Formula; Space group; Method; Cell volume (4 atoms) [Å³]; Volume per atom [Å³]
hexagonal-diamond germanium; P6_3/mmc, #194; r2SCAN meta-GGA; 91.35; 22.84